[r2SCAN meta-GGA] ScIrZn (P-62m): unit cell volume = 147.2 Å³, number of formula units Z = 3
[CHGNet 0.3.0 (machine-learned potential)] LaYIn2O6 (P3m1): unit cell volume (10 atoms) = 140.4 Å³
[r2SCAN meta-GGA] AgNi2In (F-43m): unit cell volume (16 atoms) = 232.0 Å³
[PET-OMAD-S (machine-learned potential)] MgSiAs2 (P3m1): unit cell volume (4 atoms) = 95.59 Å³